Simulation summary

ZrW2O8 (P213)
functional: r2SCAN meta-GGA
remark: signs depend on the cell's orientation
Pockels coefficient (r41): -0.49 pm/V

ordered RuAs₁.₅P₀.₅ (Pm)
functional: r2SCAN meta-GGA
remark: signs depend on the cell's orientation
Pockels coefficient (r42): -0.34 pm/V
Pockels coefficient (r13): -0.34 pm/V
Pockels coefficient (r53): 0.14 pm/V
Pockels coefficient (r51): -0.07 pm/V

Zn3Ga2Se6 (R3)
functional: r2SCAN meta-GGA
remark: signs depend on the cell's orientation
Pockels coefficient (r33): -3.97 pm/V
Pockels coefficient (r51): 1.38 pm/V
Pockels coefficient (r13): 1.24 pm/V
Pockels coefficient (r11): -0.27 pm/V
Pockels coefficient (r41): 0.16 pm/V
Pockels coefficient (r22): -0.08 pm/V

cubic sodium tetraselenophosphate (I4̄3m)
functional: r2SCAN meta-GGA
remark: signs depend on the cell's orientation
Pockels coefficient (r41): -3.73 pm/V

LaMg₂TaN₄ (Pmn2₁)
functional: r2SCAN meta-GGA
remark: signs depend on the cell's orientation
Pockels coefficient (r33): 3.39 pm/V
Pockels coefficient (r51): -1.49 pm/V
Pockels coefficient (r13): -1.12 pm/V
Pockels coefficient (r42): -0.92 pm/V
Pockels coefficient (r23): -0.54 pm/V

ABW-type CsAlSiO₄
functional: r2SCAN meta-GGA
remark: signs depend on the cell's orientation
Pockels coefficient (r42): 0.40 pm/V
Pockels coefficient (r23): 0.39 pm/V
Pockels coefficient (r51): -0.39 pm/V
Pockels coefficient (r33): -0.37 pm/V
Pockels coefficient (r13): -0.21 pm/V

CaZn₃F₈ (Cm)
functional: r2SCAN meta-GGA
remark: signs depend on the cell's orientation
Pockels coefficient (r33): 2.09 pm/V
Pockels coefficient (r11): -1.00 pm/V
Pockels coefficient (r53): -0.63 pm/V
Pockels coefficient (r62): 0.62 pm/V
Pockels coefficient (r31): -0.56 pm/V
Pockels coefficient (r51): 0.45 pm/V

InGa₂F₉ (P321)
functional: r2SCAN meta-GGA
remark: signs depend on the cell's orientation
Pockels coefficient (r41): -0.33 pm/V
Pockels coefficient (r11): -0.09 pm/V

ordered Mg₀.₂₅Zn₀.₇₅O (Cm)
functional: r2SCAN meta-GGA
remark: signs depend on the cell's orientation
Pockels coefficient (r42): 0.47 pm/V
Pockels coefficient (r23): 0.43 pm/V
Pockels coefficient (r53): -0.43 pm/V
Pockels coefficient (r31): -0.20 pm/V

YCuS₂ (P2₁2₁2₁)
functional: r2SCAN meta-GGA
remark: signs depend on the cell's orientation
Pockels coefficient (r63): 2.07 pm/V
Pockels coefficient (r52): 1.65 pm/V
Pockels coefficient (r41): 0.69 pm/V

Ba2(TeO2)(TeO3) (Pm)
functional: r2SCAN meta-GGA
remark: signs depend on the cell's orientation
Pockels coefficient (r31): 0.40 pm/V
Pockels coefficient (r11): -0.28 pm/V
Pockels coefficient (r51): 0.17 pm/V
Pockels coefficient (r21): -0.13 pm/V

alpha-bismuth triborate
functional: r2SCAN meta-GGA
remark: signs depend on the cell's orientation
Pockels coefficient (r61): -3.49 pm/V
Pockels coefficient (r12): -2.40 pm/V
Pockels coefficient (r41): 2.10 pm/V
Pockels coefficient (r22): -2.10 pm/V
Pockels coefficient (r63): 1.91 pm/V
Pockels coefficient (r32): -1.40 pm/V

Mg(IO3)2 (P21)
functional: r2SCAN meta-GGA
remark: signs depend on the cell's orientation
Pockels coefficient (r22): 8.44 pm/V
Pockels coefficient (r43): 5.89 pm/V
Pockels coefficient (r32): 5.64 pm/V
Pockels coefficient (r61): 5.16 pm/V
Pockels coefficient (r12): 4.84 pm/V
Pockels coefficient (r63): 1.16 pm/V

BaSi₆ON₈ (Imm2)
functional: r2SCAN meta-GGA
remark: signs depend on the cell's orientation
Pockels coefficient (r23): 0.91 pm/V
Pockels coefficient (r42): 0.85 pm/V
Pockels coefficient (r33): 0.60 pm/V